First-principles data

At the r²SCAN+rVV10 level, P63/mmc Ti3SiC2(0001) on F-43m InP(111)B (remark: this method failed a lab check: work of separation) shows a work of separation of 3.78 J/m². At the r²SCAN+rVV10 level, BiTl4Cl7 [C2/m] shows an average partial charge on thallium by Bader partitioning of 0.74 e, an average partial charge on bismuth by Bader partitioning of 1.75 e and an average partial charge on chlorine by Bader partitioning of -0.67 e. According to DFT (r2SCAN), ScAsO3 [Pnma] has a magnetic moment per atom of 0.00 Bohr magnetons per atom. According to r²SCAN+D3(BJ), GaYTe3 [Cmc21] has a calculated bandgap energy of 0.69 eV.